We ran PBEsol on MoIr [P-3m1, no. 164] and found that its resistivity times mean free path, ρλ (in the basal plane) is 5.939 10⁻¹⁶ Ω m² and its resistivity times mean free path, ρλ (along c) is 10.76 10⁻¹⁶ Ω m². When B2 RuAl [Pm-3m] (-1.5% biaxial strain in the (111) plane) is calculated with r2SCAN, the resistivity times mean free path, ρλ (in the basal plane) is 5.404 10⁻¹⁶ Ω m², the resistivity times mean free path, ρλ (along c) is 5.653 10⁻¹⁶ Ω m², the energy relative to the unstrained cell is 8.566 meV/atom and the mean in-plane stress, positive in tension is -7.030 GPa. When Ti2VCN2 [I4/mmm, no. 139] is calculated with r2SCAN, the resistivity times mean free path, ρλ (in the basal plane) is 6.208 10⁻¹⁶ Ω m², the resistivity times mean free path, ρλ (along c) is 29.97 10⁻¹⁶ Ω m², the Poisson's ratio (Hill average) is 0.219, the longitudinal speed of sound in a polycrystal is 10.15 km/s, the transverse speed of sound in a polycrystal is 6.089 km/s and the elastic Debye temperature is 952.4 K. We ran PBEsol on hcp scandium (-4.5% [0001] uniaxial strain) and found that its resistivity times mean free path, ρλ (in the basal plane) is 13.48 10⁻¹⁶ Ω m², its resistivity times mean free path, ρλ (along c) is 4.868 10⁻¹⁶ Ω m², its energy relative to the unstrained cell is 14.97 meV/atom and its uniaxial stress, positive in tension is -4.585 GPa. We ran PBEsol on TiWPtCu [P4mm, no. 99] and found that its resistivity times mean free path, ρλ (in the basal plane) is 8.636 10⁻¹⁶ Ω m² and its resistivity times mean free path, ρλ (along c) is 16.72 10⁻¹⁶ Ω m². We ran r2SCAN on B1 tantalum(IV) carbide ((001) plane strained biaxially by -1.6%) and found that its resistivity times mean free path, ρλ (in the basal plane) is 6.783 10⁻¹⁶ Ω m², its resistivity times mean free path, ρλ (along c) is 6.976 10⁻¹⁶ Ω m², its energy relative to the unstrained cell is 14.46 meV/atom and its mean in-plane stress, positive in tension is -13.96 GPa. We ran PBEsol on AlB2-type yttrium diboride and found that its resistivity times mean free path, ρλ (in the basal plane) is 10.19 10⁻¹⁶ Ω m² and its resistivity times mean free path, ρλ (along c) is 14.36 10⁻¹⁶ Ω m². We ran r2SCAN on YGa2 [P6/mmm, no. 191] (under 1 GPa) and found that its resistivity times mean free path, ρλ (in the basal plane) is 14.22 10⁻¹⁶ Ω m² and its resistivity times mean free path, ρλ (along c) is 18.42 10⁻¹⁶ Ω m². We ran PBEsol on Ti2VC2N [I4mm, no. 107] and found that its resistivity times mean free path, ρλ (in the basal plane) is 8.376 10⁻¹⁶ Ω m², its resistivity times mean free path, ρλ (along c) is 11.83 10⁻¹⁶ Ω m², its Poisson's ratio (Hill average) is 0.211, its longitudinal speed of sound in a polycrystal is 10.26 km/s, its transverse speed of sound in a polycrystal is 6.205 km/s and its elastic Debye temperature is 971.0 K. We ran PBEsol on ZrSi2N3 [P-3m1, no. 164] and found that its resistivity times mean free path, ρλ (in the basal plane) is 7.118 10⁻¹⁶ Ω m², its resistivity times mean free path, ρλ (along c) is 232.8 10⁻¹⁶ Ω m², its Poisson's ratio (Hill average) is 0.228, its longitudinal speed of sound in a polycrystal is 9.095 km/s, its transverse speed of sound in a polycrystal is 5.399 km/s and its elastic Debye temperature is 848.2 K. We ran r2SCAN on TiAl [P-3m1] and found that its resistivity times mean free path, ρλ (in the basal plane) is 8.311 10⁻¹⁶ Ω m² and its resistivity times mean free path, ρλ (along c) is 31.91 10⁻¹⁶ Ω m². When NiCuSn [P3m1, no. 156] is calculated with r2SCAN, the resistivity times mean free path, ρλ (in the basal plane) is 8.202 10⁻¹⁶ Ω m² and the resistivity times mean free path, ρλ (along c) is 8.968 10⁻¹⁶ Ω m². When B2 MgAg ((001) plane strained biaxially by +4.5%) is calculated with PBEsol, the resistivity times mean free path, ρλ (in the basal plane) is 9.173 10⁻¹⁶ Ω m², the resistivity times mean free path, ρλ (along c) is 9.119 10⁻¹⁶ Ω m² and the energy relative to the unstrained cell is 17.90 meV/atom. We ran r2SCAN on Au2AgSn [P-6m2, no. 187] and found that its resistivity times mean free path, ρλ (in the basal plane) is 10.17 10⁻¹⁶ Ω m² and its resistivity times mean free path, ρλ (along c) is 8.807 10⁻¹⁶ Ω m². When Cu [Fm-3m] (+3% uniaxial strain along [111]) is calculated with r2SCAN, the resistivity times mean free path, ρλ (in the basal plane) is 6.636 10⁻¹⁶ Ω m², the resistivity times mean free path, ρλ (along c) is 6.724 10⁻¹⁶ Ω m², the energy relative to the unstrained cell is 6.101 meV/atom and the uniaxial stress, positive in tension is 6.056 GPa. We ran r2SCAN on TaNbC [P-3m1, no. 164] (SL with (m, n) = (2, 2)) and found that its resistivity times mean free path, ρλ (in the basal plane) is 24.07 10⁻¹⁶ Ω m², its resistivity times mean free path, ρλ (along c) is 22.60 10⁻¹⁶ Ω m², its Poisson's ratio (Hill average) is 0.277, its longitudinal speed of sound in a polycrystal is 6.153 km/s, its transverse speed of sound in a polycrystal is 3.418 km/s and its elastic Debye temperature is 470.6 K. We ran r2SCAN on TiTaCN [P4/mmm, no. 123] (cell parameters taken from TiHfCN) and found that its resistivity times mean free path, ρλ (in the basal plane) is 7.394 10⁻¹⁶ Ω m² and its resistivity times mean free path, ρλ (along c) is 7.240 10⁻¹⁶ Ω m². We ran revTPSS on IrPtAl2 [P4/mmm, no. 123] and found that its resistivity times mean free path, ρλ (in the basal plane) is 17.88 10⁻¹⁶ Ω m² and its resistivity times mean free path, ρλ (along c) is 8.042 10⁻¹⁶ Ω m². We ran r2SCAN on rock-salt hafnium(III) nitride ((001) plane strained biaxially by +3%) and found that its resistivity times mean free path, ρλ (in the basal plane) is 7.047 10⁻¹⁶ Ω m², its resistivity times mean free path, ρλ (along c) is 6.438 10⁻¹⁶ Ω m², its energy relative to the unstrained cell is 39.00 meV/atom and its mean in-plane stress, positive in tension is 16.81 GPa. We ran r2SCAN on hcp metallic silver [P63/mmc, no. 194] and found that its resistivity times mean free path, ρλ (in the basal plane) is 8.271 10⁻¹⁶ Ω m² and its resistivity times mean free path, ρλ (along c) is 8.880 10⁻¹⁶ Ω m². We ran revPBE+D3(BJ) on hexagonal close-packed elemental lithium (+3% [0001] uniaxial strain) and found that its resistivity times mean free path, ρλ (in the basal plane) is 8.366 10⁻¹⁶ Ω m² and its resistivity times mean free path, ρλ (along c) is 9.994 10⁻¹⁶ Ω m². We ran PBE on rock-salt TiN [Fm-3m] (+2% uniaxial strain along [111]) and found that its resistivity times mean free path, ρλ (in the basal plane) is 5.859 10⁻¹⁶ Ω m² and its resistivity times mean free path, ρλ (along c) is 6.286 10⁻¹⁶ Ω m². When Pd [Fm-3m] (+2.25% biaxial strain in the (001) plane) is calculated with WC, the resistivity times mean free path, ρλ (in the basal plane) is 4.137 10⁻¹⁶ Ω m², the resistivity times mean free path, ρλ (along c) is 4.177 10⁻¹⁶ Ω m², the energy relative to the unstrained cell is 5.864 meV/atom and the mean in-plane stress, positive in tension is 2.520 GPa. We ran revPBE on CsN2 [I4/mmm, no. 139] and found that its resistivity times mean free path, ρλ (in the basal plane) is 25.78 10⁻¹⁶ Ω m² and its resistivity times mean free path, ρλ (along c) is 12.24 10⁻¹⁶ Ω m².